DFT results

Compound; Symmetry; Case; Theory; Remark; Result; observed
EuAg; Pnma; -; r2SCAN meta-GGA; -; "plasma frequency 3.03 eV; rms Fermi velocity 3.82 ×10⁵ m/s; resistivity times mean free path 23.0 ×10⁻¹⁶ Ω m²; lowest plasma frequency 2.79 eV; highest plasma frequency 3.34 eV; resistivity times mean free path along best axis 18.4 ×10⁻¹⁶ Ω m²"; -
Mg2IrPt; P4/mmm; Mössbauer signal from 193Ir nuclei; r2SCAN meta-GGA; -; isomer shift against Ir metal (Ir) -0.46 mm/s; -
CaAu2Zn3; P6/mmm; -; r2SCAN meta-GGA; -; "elastic constant (C11) 126 GPa; elastic constant (C12) 56.7 GPa; elastic constant (C13) 71.4 GPa; elastic constant (C33) 187 GPa; elastic constant (C44) 33.7 GPa"; -
tetragonal HgCdTe2(100) [zincblende (110)]/cubic silicon(110) heterojunction; -; -; r²SCAN+rVV10 with HSE06 band edges; -; "valence offset (film less substrate) -0.154 eV; conduction offset (film less substrate) -0.838 eV"; -
cubic perovskite LiEuH3; -; -; DFT (PBEsol); -; lattice constant a 3.653 Å; a = 3.796 Å (inverse perovskite, X-ray diffraction)
IrPdSi; Pnma; -; r2SCAN meta-GGA; -; "colour CIELAB (L*) 77; colour CIELAB (a*) 0.00; colour CIELAB (b*) 3; colour CIELAB (C*) 3"; -
Y2CdF8; C2/m; -; r2SCAN meta-GGA; -; "energy above hull 30 meV/atom; cohesive energy 5.40 eV/atom; density 5.51 g/cm³"; -
Sc6CN2S3; C2/m; -; r2SCAN meta-GGA; -; "unscreened plasma energy of free electrons 4.13 eV; least unscreened plasma energy over polarisations 3.38 eV; lowest plasmon 1.52 eV; width of clear window above plasmon 0.00 eV; sunlight absorbed by an opaque piece 62 %; daylight through a 10 nm film 65 %"; -
K6InSn2; R-3m; -; r2SCAN meta-GGA; -; "colour CIELAB (L*) 67; colour CIELAB (a*) 6; colour CIELAB (b*) -10; colour CIELAB (C*) 12"; -
KBaSb; P31m; neutral Ba monovacancy, 27-atom host supercell; r²SCAN+SOC; doubtful: the moment doesn't fit the electron count, so bands are partly filled on this k-mesh; "net spin moment of the cell 1.105 μB; largest spin moment on one atom 0.184 μB; largest orbital moment on one atom, in size 0.039 μB"; -
Sc2MoGa5; I4mm; -; r2SCAN meta-GGA; -; "interband ε2 (0.5 eV) 13; interband ε2 (0.75 eV) 39; interband ε2 (1 eV) 40; interband ε2 (1.25 eV) 32; interband ε2 (1.5 eV) 31; interband ε2 (2 eV) 23"; -
TiFeAl; Cmcm; -; r2SCAN meta-GGA; -; "colour CIELAB (L*) 76; colour CIELAB (a*) 1; colour CIELAB (b*) 0.00; colour CIELAB (C*) 1"; -